Simulation summary

## CH$_5$ClNO$_3$PZn (P2$_1$/c, monoclinic)
r2SCAN+rVV10 results
2p orbital population per N atom (occupied states): 3.8
centre of gravity of the occupied N 2p states with respect to the top of the valence band: -7.01 eV
1s orbital population per H atom (occupied states): 0.5
centre of gravity of the occupied H 1s states with respect to the top of the valence band: -5.76 eV
3d orbital population per Zn atom (occupied states): 9.9
centre of gravity of the occupied Zn 3d states with respect to the top of the valence band: -3.86 eV